Calculated properties

formula, space group, method, result
Ba2 Pd7, "R-3m, rhombohedral", r²SCAN, unit-cell volume (hexagonal axes) 1083 Å³; number of atoms in the cell 54; volume per atom 20.05 Å³
Zn2GeP2Cl2, C2, MACE-MPA-0+D3(BJ) (machine-learned potential), cell volume V 321.6 Å³; number of formula units Z 2
Co3 Ge1, "Fm-3m, cubic", r²SCAN, unit-cell volume (16 atoms) 180.6 Å³
O4 Si1 Sn1, "P2_1, monoclinic", r²SCAN, unit cell volume 418.4 Å³; number of formula units Z 4
Cs2 Sb1 Tl1, "Imm2, orthorhombic", GGA-PBEsol, cell volume (8 atoms) 345.6 Å³
elemental chromium, "Fm-3m, cubic", GGA-PBEsol, unit cell volume (4 atoms) 45.73 Å³
Cr1 N2 Ta1, "P6_3/mmc, hexagonal", r²SCAN, cell volume (Z = 2) 78.40 Å³
Co1 Ga2 Rh1, "P4/mmm, tetragonal", r²SCAN, unit cell volume 50.64 Å³; number of formula units Z 1
lithium nickel dioxide, "I4_1/amd, tetragonal", GGA-PBE, unit cell volume 133.9 Å³; number of formula units Z 4; volume per atom 8.367 Å³
BaGeO3, P63cm, r²SCAN, unit-cell volume 428.1 Å³; number of formula units Z 6
Mo1 Ta2 W1, "F-43m, cubic", TM, unit cell volume (16 atoms) 266.2 Å³
SmZn2, Imma, GGA-PBE, conventional cell volume (Z = 4) 251.8 Å³